DFT results

Q: What does r2SCAN give for the carbon-carbon pair (CO–CO) in monoclinic HfO₂ (remark: a level of C_O–C_O may be missing)?
A: The metastable (+3/+2) charge transition level above the VBM is 0.06 eV, the metastable (−2/−3) charge transition level above the VBM is 4.65 eV and the metastable (−3/−4) charge transition level above the VBM is 3.21 eV.

Q: What does HSE06 give for the copper-carbon pair (Cuᵢ–C_O) in sapphire (Al₂O₃) (remark: C_O–Cu_i(+5) can rearrange into a lower defect; C_O–Cu_i(+5) may not be converged; the host may rearrange around C_O–Cu_i(+5); a level of C_O–Cu_i may be missing)?
A: The metastable (+6/+5) charge transition level above the VBM is 0.17 eV and the metastable (+6/+5) charge transition level below the CBM is 7.94 eV.

Q: What does r2SCAN give for the fluorine-magnesium pair (Fᵢ–Mg_Zr) in m-ZrO₂ (remark: Mg_Zr–F_i can rearrange into a lower defect)?
A: The metastable (−2/−3) charge transition level above the VBM is 1.24 eV.

Task: estimate the r2SCAN result for the oxygen-sulfur pair (Oᵢ–S_O) in β-Ga₂O₃ in C2/m (remark: S_O–O_i(+2) has rearranged away from the named sites).
Answer: metastable (+2/+1) charge transition level above the VBM 1.44 eV

Task: estimate the r2SCAN result for the nitrogen-hafnium pair (Nᵢ–Hf_Al) in AlN.
Answer: metastable (0/−1) charge transition level above the VBM 4.56 eV and metastable (−1/−2) charge transition level above the VBM 2.94 eV

Task: estimate the r2SCAN result for the yttrium-aluminum pair (YHf–AlHf) in ZrHfO₄ in Pc (ordered alloy phase) (remark: the host may rearrange around Al_Hf–Y_Hf(0)).
Answer: metastable (0/−1) charge transition level above the VBM 0.65 eV

Task: estimate the r2SCAN result for the fluorine-fluorine pair (Fᵢ–F_O) in α-quartz SiO₂.
Answer: metastable (−1/−2) charge transition level above the VBM 5.16 eV

Task: estimate the r2SCAN result for zirconium on the scandium site (ZrSc) in cubic Sc₂O₃ in Ia-3.
Answer: metastable (+1/0) charge transition level above the VBM 4.38 eV and metastable (0/−1) charge transition level above the VBM 4.38 eV

Q: What does r2SCAN give for the silicon-nitrogen pair (SiLa–NO) in hexagonal La₂O₃ in P-3m1 (remark: N_O–Si_La(+5) may not be converged)?
A: The metastable (+5/+4) charge transition level above the VBM is 1.04 eV.

Q: What does HSE06 give for the vacancy-carbon pair (VO–CO) in c-In₂O₃?
A: The metastable (+3/+2) charge transition level above the VBM is 1.92 eV, the metastable (+3/+2) charge transition level below the CBM is 0.68 eV, the metastable (+2/+1) charge transition level above the VBM is 2.10 eV, the metastable (+2/+1) charge transition level below the CBM is 0.50 eV, the metastable (+1/0) charge transition level above the VBM is 2.12 eV and the metastable (+1/0) charge transition level below the CBM is 0.49 eV.